DFT results

compound  symmetry  case  method  result  measured
cubic SiV₆W  #200  Ti_V, 1 out of 24  r2SCAN  density of states within about 0.4 eV of the Fermi level 0.907 states/eV per atom  -
cubic B₆La  #221  -  r2SCAN  elastic constant (C11) 493 GPa; elastic constant (C12) 24.6 GPa; elastic constant (C44) 97.9 GPa  C11 = 453.3 GPa (single crystal, 300 K, sound velocity), C12 = 18.2 GPa (single crystal, 300 K, sound velocity), C44 = 90.1 GPa (single crystal, 300 K, sound velocity)
tetragonal Ga₂TaZn  #123  -  PBEsol  bulk modulus 139 GPa  -
Na3LiPb3O8  R-3m  -  r2SCAN shifted to the HSE06 gap  refractive index at long wavelengths 2.02; electronic permittivity 4.10; refractive index at 589 nm 2.13; birefringence at long wavelengths 0.137; birefringence at 589 nm 0.150; onset of direct absorption at 1 per μm 2.64 eV  -
rhombohedral B₂H₈Pu  #166  -  r2SCAN  absorption of a small sphere in water (400 to 700 nm) 7.7 μm²/μm³; absorption of a small sphere in water (700 to 1350 nm) 11 μm²/μm³  -
tetragonal Ag₂In₂La  #139  -  r2SCAN  resistivity times mean free path along worst axis 15.5 ×10⁻¹⁶ Ω m²  -
orthorhombic B₃Ge (010)  #74  terminated by a half layer of Ge over Ge  r2SCAN  outer atoms move out from slab middle (Ge) -0.68 Å  -
BaTh2S5  P21/c  -  HSE06  calculated band gap 2.58 eV  -